DFT results

Yb3Co2H12 [P-3m1] / r2SCAN / average imaginary part of the interband relative permittivity (800–2500 nm): 7.8